Computed values

* O15 Sr6 V4 Y2 [C2, no. 5]: PBE+U unit cell volume (54 atoms) 823.0 Å³
* As4 Ba1 O12 Sr1 [P2/m, no. 10]: PBE+D3 unit cell volume 246.9 Å³, number of atoms in the cell 18
* Ba3 Cl2 N4 Sr1 [P1, no. 1]: HSE06 unit cell volume 227.7 Å³, number of atoms in the cell 10
* O4 Ru1 [C2/c, no. 15]: HSE06+D3 unit cell volume (20 atoms) 327.4 Å³, volume per atom 16.37 Å³